DFT results

SrZn2As2 (P-3m1), n-type conduction | HSE06+SOC | Seebeck coefficient at 300 K (doping 1e+18 per cm³): -407 μV/K | Seebeck coefficient at 300 K (doping 1e+19 per cm³): -214 μV/K | Seebeck coefficient at 300 K (doping 1e+20 per cm³): -81 μV/K | Seebeck coefficient at 300 K (doping 1e+21 per cm³): -33 μV/K
pentahydrite (MgSO4·5H2O), hole transport | r2SCAN+SOC (remark: The holes are so heavy that they may hop rather than move in bands, which the calculation assumes) | Seebeck coefficient at 300 K (doping 1e+18 per cm³): 782 μV/K | Seebeck coefficient at 300 K (doping 1e+19 per cm³): 584 μV/K | Seebeck coefficient at 300 K (doping 1e+20 per cm³): 385 μV/K | Seebeck coefficient at 300 K (doping 1e+21 per cm³): 185 μV/K
AlB2-type HfB2 (P6/mmm), electrons | r2SCAN+SOC (remark: The undoped crystal's own electrons and holes change the coefficient by 10 μV/K or more up to 10²¹ per cm³ at 300 K, up to 10²¹ at 600 K and up to 10²¹ at 900 K, and the second set's often at heavier doping and lower temperature too. Those values hang on the overlap, and on giving electrons and holes the same relaxation time. r2SCAN can close a real gap. HSE06 gives these bands no gap) | Seebeck coefficient at 300 K (doping 1e+18 per cm³): -11 μV/K | Seebeck coefficient at 300 K (doping 1e+19 per cm³): -11 μV/K | Seebeck coefficient at 300 K (doping 1e+20 per cm³): -11 μV/K | Seebeck coefficient at 300 K (doping 1e+21 per cm³): -9 μV/K
boron subarsenide (R-3m), hole transport | HSE06+SOC | Seebeck coefficient at 300 K (doping 1e+18 per cm³): 422 μV/K | Seebeck coefficient at 300 K (doping 1e+19 per cm³): 231 μV/K | Seebeck coefficient at 300 K (doping 1e+20 per cm³): 91 μV/K | Seebeck coefficient at 300 K (doping 1e+21 per cm³): 101 μV/K